First-principles data

| Crystal | Space group | System | Method | Remark | Result |
|---|---|---|---|---|---|
| orthorhombic LiAlW2N4 | Pnnm, #58 | - | r2SCAN meta-GGA | - | calculated energy band gap 0.9 eV |
| tetragonal La2Ir3CuSb4 | P-4m2, #115 | - | r2SCAN meta-GGA | - | wavelength of the dip in R(λ) 560 nm; R at the reflectance dip 38 % |
| Ba2Cu2CoO2S2 | I4/mmm | - | r2SCAN meta-GGA | - | absolute value of eQV_zz/h at the sulfur nucleus 1.66 MHz; highest zero-field quadrupole resonance frequency of the S nuclei 0.952 MHz |
| AuGa4Se7 | Pmn21 | - | r²SCAN+rVV10 | - | Fermi-level DOS including spin-orbit effects 0.37 per eV per atom |
| ScPd2Si2 | I4/mmm | (103) surface | r2SCAN meta-GGA | - | surface energy per unit area 1.4 J m⁻² |
| tetragonal Ba4In2O6(O2) | P4/mmm, #123 | - | r²SCAN+rVV10 | - | volumetric mass density 6.20 g/cm^3; E_compound − E_competing phases 38 meV atom⁻¹; E_coh 5.02 eV atom⁻¹ |
| half-Heusler ScNiBi | - | interstitial H, at the defect's most favorable μ limit | r²SCAN with HSE06 band edges | further charges may be stable | defect formation energy E^f for a mid-gap Fermi level 1.60 eV |
| F-43m GaSb(110) on Fm-3m KI(110) | - | - | r²SCAN+rVV10 with HSE06 band edges | - | valence-band edge of the film above that of the substrate 2.32 eV; conduction-band edge of the film above that of the substrate -1.78 eV |
| tetragonal Y3Pd2Au | P4/mmm, #123 | - | r2SCAN meta-GGA | - | electric field gradient (EFG) V_zz at palladium nuclei -0.62 ×10²¹ V/m²; asymmetry parameter of the electric field gradient at Pd 0.00; absolute value of eQV_zz/h at the palladium nucleus 9.83 MHz; highest zero-field quadrupole resonance frequency of the Pd nuclei 2.95 MHz |
| cubic ThOs4As12 | Im-3, #204 | electrons as charge carriers | HSE06+SOC | - | thermoelectric power at 600 K and a carrier density of 1e+18 cm⁻³ -614 μV K⁻¹; thermoelectric power at 600 K and a carrier density of 1e+19 cm⁻³ -524 μV K⁻¹; thermoelectric power at 600 K and a carrier density of 1e+20 cm⁻³ -328 μV K⁻¹; thermoelectric power at 600 K and a carrier density of 1e+21 cm⁻³ -144 μV K⁻¹ |
| Ca3Pd2Al9 | Immm | - | r2SCAN meta-GGA | - | bulk elastic modulus 73 GPa |
| triclinic Co5Ni2Rh2 | P-1, #2 | - | r2SCAN meta-GGA | - | Co 3d PDOS at E_F (states/eV/Co atom) 0.87; Ni 3d PDOS at E_F (states/eV/Ni atom) 0.73; Rh 4d PDOS at E_F (states/eV/Rh atom) 0.66 |
| tetragonal MgIn2Te4 | I-4, #82 | - | HSE06+SOC | - | undoped a-axis Seebeck coefficient at 900 K -439 μV K⁻¹ |
| HfTa4Si3 | I4/mcm | (101) surface, 4.5 Å film | optB88-vdW | - | calculated energy band gap 0.0 eV |
| trigonal SrRu2O6(10-11) surface | P-31m, #162 | thickness t = 13.5 Å | HSEsol | - | WF 5.2 eV |
| orthorhombic Y3Ir3In2Sn | Amm2, #38 | - | r2SCAN meta-GGA | - | density of states at the Fermi level 0.64 per eV per atom |
| Ba2TaO4 | I4/mmm | (103) surface, ending in half a plane of O over O and Ba | r2SCAN meta-GGA | - | displacement of surface oxygen atoms away from the middle of the slab -0.30 Å |
| NbSe2Cl2 | - | atomically thin sheet, uniaxially strained in-plane by +2%, normal to a shortest lattice vector | HSE06 hybrid DFT | - | cell length a 6.317 Å; unit cell dimension b 11.61 Å; average distance from each atom to its closest neighbor 2.463 Å; thickness between the outermost atoms 4.312 Å; min. Nb–1NN distance 2.592 Å; d_max from Nb to its first coordination shell 2.970 Å |
| Nb2WGe2 | P4/mbm | - | HSEsol | - | density of states within about 0.2 eV of the Fermi energy 0.450 states/eV per atom |
| monoclinic Ti4Mo2Zn3C3 | C2/c, #15 | - | r2SCAN meta-GGA | - | C 2p orbital occupancy per atom 3.3; occupied C 2p band center relative to the Fermi level -4.26 eV |
| tetragonal BaAgIn3 | I4mm, #107 | - | r2SCAN meta-GGA | - | G-modulus 23.0 GPa; Young's modulus E 59.1 GPa; lateral contraction ratio ν 0.28; volumetric mass density 6.93 g/cm^3; K 45.3 GPa; elastic anisotropy index Aᵁ 0.43 |
| monoclinic K2ScPaSe4 | P2/m, #10 | - | r²SCAN+rVV10 | - | mean atoms-in-molecules (AIM) basin volume for K 20.9 Å^3; mean atoms-in-molecules (AIM) basin volume for Sc 11.6 Å^3; mean atoms-in-molecules (AIM) basin volume for Pa 22.1 Å^3; mean atoms-in-molecules (AIM) basin volume for Se 35.9 Å^3 |
| monoclinic YScO2Se | P2_1/m, #11 | Y-site Mg, at the defect's most favorable μ limit | r²SCAN with HSE06 band edges | further charges may be stable | defect formation energy E^f for a mid-gap Fermi level 0.32 eV |
| triclinic Zr7As4 | P-1, #2 | As-site P (site 4 of 4), 1/16 substitution | r2SCAN meta-GGA | - | cell length a 3.696 Å; unit cell dimension b 8.320 Å; cell length c 15.12 Å; doped-site bond distance d_avg, averaged over the 8 nearest neighbours 2.771 Å; relative change in volume per atom -0.399 % |